When NbCr₂ on a Si(001) substrate is calculated with DFT-r2SCAN, the interface energy is 0.65 J/m².

We ran DFT-r2SCAN on intermetallic TaW (Imma) and found that its phonon-limited resistivity at 300 K is 8.3 μΩ cm.

We ran DFT-HSE06 on PbAg₂SiF₈ (P2/m) and found that its theoretical band gap is 3.79 eV.

We ran r2SCAN+rVV10 on 1L-ZrSe₂/1L-MoSSe and found that its binding energy is 15.8 meV/Å², its spacing is 3.45 Å and its interface dipole is 0.0908 eV.

When intermetallic Ni₅Sn (C2/m) is calculated with DFT-r2SCAN, the bulk modulus is 188 GPa.

When paramontroseite VO₂ (Pnma) (at T = 300 K) is calculated with r2SCAN+U, the median speed (heat carriers along the best direction) is 3.3 km/s and the median lifetime (heat carriers along the best direction) is 4.7 ps.

When chlorine at the sulfur position (Cl_S) in neodymium erbium sulfide NdEr₃S₆ (P2₁/m) (lattice site 2e (0.48, 0.25, 0.11), growth environment where the defect forms most readily) is calculated with r2SCAN with HSE06 band edges (remark: further charges may be stable), the formation energy with Fermi level at valence band top (charge +1) is -1.55 eV and the formation energy with Fermi level at valence band top (charge 0) is 0.21 eV.

When In₂S₂BrI (Pmm2) is calculated with rVV10, the formation energy is -0.79 eV per atom.

When the lead cadmium tin sulfide Pb₂CdSnS₄ (R3̄m) is calculated with DFT-PBEsol (remark: doubtful: the gap is so narrow that the bands may be inverted), the hole mass (harmonic mean over directions) is 0.255 m_e.

We ran r2SCAN+rVV10 on amorphous Sb20Se80 and found that its density is 4.779 g/cm³ and its mean bond length is 2.531 Å.

We ran SevenNet-l3i5 (machine-learned potential) on the cesium silver gold selenide CsAgAu₂Se₂ (C2/c) and found that its bulk modulus is 7 GPa.

When Ca₄AsSbO (I4mm) is calculated with DFT-r2SCAN, the formation energy is -1.91 eV per atom.

We ran r2SCAN+U on Pb₃Fe₂P₄O₁₆ (P2₁/c) and found that its mean field temperature is 73 K, its Curie Weiss temperature is -101 K, its magnon bandwidth is 9.0 meV, its fastest magnon speed is 5.7 km/s and its slowest magnon speed is 0.32 km/s.

When the lanthanum cobalt platinum arsenide La₂CoPt₃As₄ (P4̄m2) is calculated with DFT-r2SCAN, the mean Bader charge (La) is 1.64 e, the mean Bader charge (Co) is 0.15 e, the mean Bader charge (Pt) is -0.84 e and the mean Bader charge (As) is -0.23 e.

When the junction between AlGaAs (81.25% Al) and Ge, strained to GaAs (110) is calculated with HSE06+SOC, the hole barrier from the first layer into the second is -1.132 eV, the theoretical first layer's gap is 1.961 eV and the theoretical second layer's gap is 0.711 eV.

We ran DFT-r2SCAN on Ca5(PO4)3Br (P63/m) (at 300 K) and found that its lattice thermal conductivity is 1.5 W/(m K), its isotopically pure lattice thermal conductivity is 1.5 W/(m K), its lattice thermal conductivity in 100 nm grains is 1.4 W/(m K), its lattice thermal diffusivity is 0.67 mm²/s, its isochoric heat capacity is 2.21 MJ/(m³ K) and its heat capacity weighted anharmonic linewidth percent of frequency is 4.8.

When the cesium thallium cadmium bromide CsTlCdBr₄ (P2₁/m) is calculated with r2SCAN+rVV10, the electron effective mass is 1.40 electron masses.

When intermetallic Y₃Au₂In (P4/mmm) ((100)-plane biaxial strain: -1%) is calculated with DFT-r2SCAN, the lowest optical phonon at the zone centre (negative if imaginary) is 43.57 cm⁻¹.

We ran DFT-r2SCAN on Pt4Si (P4/nmm) and found that its phonon-limited resistivity at 300 K is 12.0 μΩ cm.

When the (11-1) surface of Be2Ge2AsP3 (C2) is calculated with HSE06, as a correction to r2SCAN+rVV10 (remark: about 0.3 eV less on a face of like energy), the surface ionisation energy by HSE06 is 5.62 eV and the surface electron affinity by HSE06 is 4.16 eV.

When F on O's site in C11H10O3 (P21) (site 2a at 0.13 0.5 0.02, in equilibrium with the phases into which the crystal would decompose) is calculated with r2SCAN+rVV10 with HSE06 band edges, the formation energy with Fermi level in mid gap is 0.51 eV.

When intermetallic HoRhIn (P6̄2m) is calculated with DFT-r2SCAN, the nearest neighbours (Rh–In) is 2.73 Å and the nearest neighbours (Ho–Rh) is 2.98 Å.

We ran r2SCAN+U and PBEsol+U on the strontium iron molybdenum oxide Sr₃Fe₂MoO₉ (C2/m) and found that its strongest infrared line is 158 cm-1, its strongest infrared line's intensity is 2069 km/mol, its total infrared intensity is 21180 km/mol and its highest polar longitudinal frequency is 804 cm-1.

When Sc₃AsO₇ (C222₁) is calculated with DFT-r2SCAN (remark: signs depend on the cell's orientation), the electrons' part of the Pockels coefficient (r63) is -0.01 pm/V, the electrons' part of the Pockels coefficient (r52) is -0.01 pm/V and the electrons' part of the Pockels coefficient (r41) is -0.01 pm/V.